At the DFT-r2SCAN level, CuGaSi2 (Cmmm) shows a volume of the unit cell (Z = 38) of 2590 Å³.

According to DFT-r2SCAN, MnFeP2 (Pmc21) has a conventional cell volume of 94.72 Å³, a number of formula units Z of 2 and a volume per atom of 11.84 Å³.

At the PET-OMat-S (machine-learned potential) level, Fe4CoIn2 (R-3m) shows a volume of the unit cell (hexagonal axes, Z = 3) of 293.9 Å³.

At the PW91 level, Sn₃MoS₈ (R3̄m) shows a unit-cell volume (hexagonal axes, Z = 3) of 879.3 Å³.

According to DFT-r2SCAN, thallium tellurite (P1̄) has a unit cell volume of 520.3 Å³, a number of formula units Z of 4 and a volume per atom of 21.68 Å³.

At the PET-OMat-S (machine-learned potential) level, GaRbCs₂F₆ (Fm3̄m) shows a unit cell volume (Z = 4) of 811.3 Å³.

According to DFT (LDA), ZrHfN₂ (C2/m) has a unit cell volume (24 atoms) of 273.7 Å³ and a volume per atom of 11.40 Å³.

According to r²SCAN+rVV10, C₇H₆O₄S (P2₁/c) has a unit cell volume (Z = 4) of 730.1 Å³ and a volume per atom of 10.14 Å³.